Computed values

Au3Ag3Ge10P12 (R3m), temperature: 900, bands: hse06, carriers: electrons, doping: 19 by perturbation theory (r²SCAN) → optical dielectric constant (AMSET input) 17.9